Calculated properties

When L21 Fe2VAl is calculated with r2SCAN, the highest zone-centre line's slope with pressure is 2.46 cm⁻¹ per GPa, the highest zone-centre line's Grüneisen parameter is 1.49, the highest Raman-active line's slope with pressure is 2.14 cm⁻¹ per GPa, the least Grüneisen parameter of a zone-centre line above 50 cm⁻¹ is 1.49, the bulk modulus under hydrostatic pressure is 239 GPa and the highest vibration at Γ, without the longitudinal shift is 394 cm⁻¹.